{"compound": "triclinic Sn2Pb2S3Te", "space_group": "P-1", "method": "PBEsol", "remark": "doubtful: it relaxed to a cell whose proportions differ from the given one's by over 8%", "cell volume [Å³]": 210.5, "number of atoms in the cell": 8}
{"compound": "Na2CdGeSe2Te2", "space_group": "Fmm2", "method": "r2SCAN", "conventional cell volume (Z = 4) [Å³]": 1039}